First-principles data

At the DFT-PBEsol level, MgCdZnS₃ (Imm2) shows a cell volume of 265.0 Å³ and a number of formula units Z of 2. At the WC level, CdInGaSiAs4 (I-4) shows a volume of the unit cell (16 atoms) of 393.2 Å³. According to DFT (r2SCAN), Ti₅Pd₆Cu (Immm) has a conventional cell volume (24 atoms) of 360.0 Å³. According to WC, In₂NP (Pmc2₁) has a unit cell volume (8 atoms) of 162.4 Å³. At the DFT-PBEsol level, EuMg₂Bi₂ (P3̄m1) shows a cell volume (5 atoms) of 150.3 Å³ and a volume per atom of 30.06 Å³. At the r²SCAN+rVV10 level, Na₂SnBi (P4/mmm) shows a cell volume (4 atoms) of 106.3 Å³ and a volume per atom of 26.58 Å³. According to DFT-PBEsol, Na₄AuI₂Cl (P1̄) has a volume of the unit cell of 457.3 Å³ and a number of formula units Z of 2. At the DFT (r2SCAN) level, CaScInGa (P4mm) shows a unit cell volume of 92.48 Å³ and a number of formula units Z of 1. At the DFT (r2SCAN) level, Al6N4PAs (P3m1) shows a cell volume V of 162.1 Å³ and a number of atoms in the cell of 12. According to MS0, Mg2CdZn2S5 (R3m) has a volume of the conventional unit cell (hexagonal axes) of 659.8 Å³ and a number of formula units Z of 3. According to r²SCAN+U, Ag₃FeSc₃RhO₉ (Pmm2) has a unit cell volume (Z = 2) of 438.9 Å³. According to DFT (r2SCAN), WFeSi₂ (Pbam) has a conventional cell volume (48 atoms) of 591.4 Å³ and a volume per atom of 12.32 Å³. According to hybrid DFT (HSE06), Mg₂Zn₃O₅ (Pna2₁) has a volume of the conventional unit cell of 475.2 Å³, a number of formula units Z of 4 and a volume per atom of 11.88 Å³. At the DFT (LDA) level, ScMgPd₆ (P4/mmm) shows a unit cell volume of 117.6 Å³ and a number of formula units Z of 1. At the MS-PBEl level, cotunnite-type CaF₂ shows a volume of the unit cell (Z = 4) of 157.5 Å³ and a volume per atom of 13.12 Å³. According to MACE-MPA-0 (machine-learned potential), Ag₃TeSe₄ (Pmn2₁) has a volume of the unit cell (16 atoms) of 462.9 Å³ and a volume per atom of 28.93 Å³.